Calculated properties

Q: What does DFT-r2SCAN give for Cu2 La1 O2 Se2 Y1 (space group P4mm, no. 99)?
A: The refractive indices for light polarised (across c) is 2.740 and the refractive indices for light polarised (along c) is 2.525.

Q: What does DFT-r2SCAN give for Hf1 Ni3 (space group R$\bar{3}$m, no. 166)?
A: The bulk modulus is 201 GPa.

Q: What does DFT-r2SCAN give for Ag1 Au6 Si1 Sr2 (space group C2/m, no. 12)?
A: The plasma frequency is 4.00 eV, the rms Fermi velocity is 6.35 ×10⁵ m/s, the resistivity times mean free path is 20.8 ×10⁻¹⁶ Ω m², the lowest plasma frequency is 3.03 eV, the highest plasma frequency is 4.82 eV and the resistivity times mean free path along best axis is 15.4 ×10⁻¹⁶ Ω m².

Task: estimate the an optimally tuned hybrid with spin-orbit coupling result for La2 O4 Zn1 (space group Pnma, no. 62).
Answer: calculated band gap 5.07 eV

Q: What does DFT-r2SCAN give for Ni14 Sn1 V1 (space group P4/mmm, no. 123)?
A: The formation energy is -0.04 eV per atom.

Task: estimate the DFT-r2SCAN result for Hf1 Rh1 Ti2 (space group Immm, no. 71).
Answer: field gradient Vzz (Hf) 6.80 ×10²¹ V/m², field gradient's asymmetry (Hf) 0.72, quadrupole coupling size (Hf) 554 MHz, highest NQR line (Hf) 112 MHz, field gradient Vzz (Ti) 2.44 ×10²¹ V/m² and field gradient's asymmetry (Ti) 0.83

Task: estimate the RPBE result for S4 Sc4 Se1 (space group C2/m, no. 12).
Answer: adsorption energy of N by RPBE 0.52 eV

Task: estimate the r2SCAN with HSE06's shift result for Ge-Te-As-Sb glass (31 at.% Te, 24 at.% As and 8 at.% Sb, balance Ge) (remark: a learned potential made the glass).
Answer: refractive index at 1550 nm 4.762

Q: What does r2SCAN+rVV10 with HSE06 band edges give for N incorporated on the Se sublattice in Ge1 S1 Se1 (space group P2$_{1}$/c, no. 14)?
A: The zero phonon line (electron capture at charge 0) is 1.53 eV, the relaxation energy (electron capture at charge 0) is 0.46 eV, the mean phonon energy (electron capture at charge 0) is 43 meV, the lower bound on the Huang Rhys factor (electron capture at charge 0) is 10.7, the classical barrier to nonradiative capture (electron capture at charge 0) is 0.62 eV and the emission peak if radiative (electron capture at charge 0) is 1.07 eV.

Q: What does r2SCAN+U give for Co1 F6 Mg1 Ni1 (space group P$\bar{3}$1c, no. 163)?
A: The energy above hull is 40 meV/atom and the density is 4.30 g/cm³.

Q: What does r2SCAN+rVV10 give for Ag2 Ca5 N2 (space group C2/m, no. 12)?
A: The permittivity at 633 nm (ε1) is 1.4 and the permittivity at 633 nm (ε2) is 13.

Task: estimate the DFT-r2SCAN result for Ga1 P1 S3 Se1 (space group P1, no. 1) (at 300 kelvin).
Answer: frequency below which heat is carried in 100 nm grains (50%) 55 cm-1 and frequency below which heat is carried in 100 nm grains (90%) 108 cm-1

Task: estimate the r2SCAN+U result for F5 Mo1 Ra1 (space group P2$_{1}$2$_{1}$2$_{1}$, no. 19).
Answer: formation energy -3.40 eV per atom

Q: What does DFT-r2SCAN give for Ag1 In1 S2 (space group R$\bar{3}$m, no. 166)?
A: The gap slope with pressure is -20.9 meV/GPa, the calculated gap slope with log volume is 1.59 eV and the hydrostatic bulk modulus is 76.0 GPa.
Experiment gives Ag1 In1 S2 (chalcopyrite, I-42d) a bulk modulus of 54.1 GPa.

Task: estimate the DFT-HSE06 result for F incorporated on the O sublattice in In2 O16 Rb2 Te6 (space group P$\bar{1}$, no. 2) (Wyckoff site 2i, x = 0.27, y = 0.89, z = 0.15) (remark: further charges may be stable).
Answer: transition level above valence band (+1/-1) 3.19 eV and transition level below conduction band (+1/-1) 1.12 eV

Task: estimate the DFT-r2SCAN result for Al3 Co1 Sc1 (space group Pnma, no. 62).
Answer: reflectance (450 nm) 50 %, reflectance (550 nm) 47 %, reflectance (633 nm) 43 % and reflectance (650 nm) 43 %

Q: What does r2SCAN with spin–orbit coupling give for H3 La1 S3 (space group P6$_{3}$/m, no. 176)?
A: The valence spin splitting is 0.00 meV, the valence spin splitting coefficient α is 0.00 eV Å, the conduction spin splitting is 0.00 meV and the conduction spin splitting coefficient α is 0.00 eV Å.

Q: What does DFT-r2SCAN give for Ni1 Pd2 Pt2 (space group I4/mmm, no. 139)?
A: The calculated band gap with spin-orbit coupling is 0.00 eV.

Task: estimate the DFT-r2SCAN result for Cu4 Ni1 Zn4 (space group I4/mmm, no. 139).
Answer: shear modulus 44 GPa and Young's modulus 119 GPa

Task: estimate the DFT-r2SCAN result for Cu2 Fe1 (space group I4/mmm, no. 139).
Answer: resistivity times mean free path along worst axis 8.08 ×10⁻¹⁶ Ω m² and spin polarisation of current 36 %

Task: estimate the DFT-r2SCAN result for Au2 In1 Si3 Sn2 (space group P6$_{3}$/mmc, no. 194).
Answer: volume 20.8 Å³ per atom

Task: estimate the DFT-r2SCAN result for La1 Sb1 Si1(101) (space group Cmcm, no. 63).
Answer: surface energy 0.83 J/m²

Task: estimate the DFT-HSE06 result for Cu4 In1 Mg1 (space group F$\bar{4}$3m, no. 216).
Answer: formation energy -0.14 eV per atom

Task: estimate the DFT-HSE06 result for Ag1 Al1 Se2 (space group P3m1, no. 156) (uniaxially strained by +0.75% along [1$\bar{1}$00]).
Answer: lowest optical phonon at the zone centre (negative if imaginary) 37.76 cm⁻¹